Computed values

CuAu-ordered AlGaN₂, p-type carriers by HSE06 with spin–orbit coupling => thermopower at room temperature for a doping level of 1e+18 cm⁻³ 615 uV/K, thermopower at room temperature for a doping level of 1e+19 cm⁻³ 418 uV/K, thermopower at room temperature for a doping level of 1e+20 cm⁻³ 231 uV/K, thermopower at room temperature for a doping level of 1e+21 cm⁻³ 101 uV/K
K2OsO2(OH)4 (I4/mmm) by r²SCAN => electric field gradient Vzz at K 0.60 ×10²¹ V/m², EFG asymmetry parameter η at the K site 0.00, modulus of the potassium nuclear quadrupole coupling e²Qq/h 0.875 MHz, highest NQR transition frequency for K 0.437 MHz, electric field gradient Vzz at H 4.56 ×10²¹ V/m², EFG asymmetry parameter η at the H site 0.02
amorphous C₇₈H₂₂ (at.%, ρ = 1.973 g/cm³) by r²SCAN+rVV10 (remark: a learned potential made the glass) => E-modulus 168.463 GPa, ⟨CN⟩ 3.148, average bond distance 1.435 Å, formation energy E_f 0.341 eV atom⁻¹, p 3.777 GPa
rhombohedral AlB₂GaO₆ (R3̄, rhombohedral) by HSE06 => calculated bandgap energy 7.1 eV
rhombohedral LuOPZn (R3̄m, rhombohedral), uniaxial strain ∥ [11̄00]: -0.8% by r²SCAN => energy relative to the unstrained structure 0.529 meV per atom, stress along the uniaxial loading direction (positive for tension) -1.355 GPa
orthorhombic TiV₅ intermetallic (Cmmm, orthorhombic) by r²SCAN => product of resistivity and electron mean free path along the least favourable axis 10.7 ×10⁻¹⁶ Ω m²
GaN(101̄0) contacted by ScCu by r²SCAN => interfacial energy -1.56 J/m²
tetragonal strontium copper phosphide SrCu₄P₃ (P4/mmm, tetragonal) by r²SCAN => V/N 15 Å³/atom
Y2CuAl3 (Cm) by MACE-MPA-0 (machine-learned potential) => formation energy -0.5 eV atom⁻¹
tetragonal strontium aluminum fluoride Sr₅Al₃F₁₉ (I4/m, tetragonal) by HSE06 => calculated direct band gap 9.32 eV, calculated SOC-corrected band gap 9.29 eV
AuGa2Te4 (P-42m) by r²SCAN+rVV10 => average interband contribution to Im(ε) in the 800–2500 nm range 3.7
rhombohedral AsHgP (R3m, rhombohedral), (112̄0)-oriented surface, 5.2 Å slab by optB88-vdW (remark: doubtful: it includes the strain energy of another functional's geometry) => surface energy per unit area 0.5 J/m²
tetragonal lanthanum copper gallium germanide La₂Cu₃GaGe₄ (P4̄m2, tetragonal), indium-on-germanium substitution (site 1 of 3), 1 of 16 replaced by PBEsol => N(E) within ~0.4 eV of EF 0.274 states/eV per atom
tetragonal GdTi₂Mn₃ intermetallic (P4/mmm, tetragonal) by MACE-MPA-0 (machine-learned potential) (remark: not the ground state) => V/N 16 Å³/atom
triclinic C₁₂H₁₉NO₃ (P1, triclinic) by r²SCAN+rVV10 => electron mass 4° off the [110] direction 3.5 mₑ, me* at 21° from a 12 mₑ
hexagonal SSc₂Se (P6₃/mmc, hexagonal) by r²SCAN => ωp 2.66 eV, √⟨v_F²⟩ 3.80 ×10⁵ m/s, ρλ 31.2 ×10⁻¹⁶ Ω m², lowest free-carrier plasma energy 1.79 eV, plasma frequency along the direction where it is highest 3.01 eV, product of resistivity and electron mean free path along the most favourable axis 25.6 ×10⁻¹⁶ Ω m²
orthorhombic Al₂Co₂CuIrMn₂ (Fmm2, orthorhombic) by PBEsol => mass per unit volume 9.189 g/cm³, avg. NN distance rNN 2.471 Å, lattice parameter a 8.194 Å, cell length b 8.205 Å, c-axis length 11.56 Å
pyrite-type MgSe2 (Pa-3), N on Se's site by r²SCAN with HSE06 band edges (remark: further charges may be stable) => ε(0/1-) − Ev 0.69 eV, Ec − ε(0/1-) 1.94 eV
rhombohedral GePd₂SiTi₂ (R3m, rhombohedral) by B3LYP => lowest zone-centre optic mode frequency (negative when imaginary) 62.54 1/cm
CoCuP (P4/nmm) by r²SCAN => formation energy -0.3 eV atom⁻¹
monoclinic As₃Mg₂PSn₂ (C2, monoclinic), (100)-oriented surface by r²SCAN+rVV10 => surface energy per unit area 0.9 J/m²
cubic copper aluminum telluride Cu₃AlTe₄ (P4̄3m, cubic) by r²SCAN => interband part of Im ε(ω) at a photon energy of 3 eV 1.5, interband part of Im ε(ω) at a photon energy of 5 eV 13
tetragonal LaZrSn intermetallic (I4/mmm, tetragonal) by r²SCAN => DOS(EF) (with SOC) 0.48 per eV per atom
TlHClBr (Cm), (010) surface, 7.5 Å film by HSE06 (remark: doubtful: it includes the strain energy of another functional's geometry) => surface energy per unit area 0.1 J/m²